Simulation summary

We ran r²SCAN+rVV10 on SrY2O2(001) surface [I4/mmm, No. 139] and found that its surface energy is 0.69 J/m².